Calculated properties

When SSeSn2 [Pmn21] (at 300 K) is calculated with r2SCAN+rVV10, the lattice thermal conductivity along the a axis is 3.0 W/(m K), the lattice thermal conductivity along [010] is 0.81 W/(m K) and the c-axis lattice thermal conductivity is 1.5 W/(m K).
We ran r2SCAN on ScZn3 [Cmcm] and found that its imaginary dielectric function ε_2 (interband only) at 3 eV is 10 and its imaginary dielectric function ε_2 (interband only) at 5 eV is 11.
When α-PbO [P4/nmm] (+1% uniaxial strain along [100]) is calculated with rVV10, the E(ε) − E(0) is 0.023 meV per atom and the uniaxial stress (+ tensile, − compressive) is 0.032 GPa.
We ran r2SCAN on ReSiZr [P4/nmm] and found that its volume is 16.9 A^3/atom.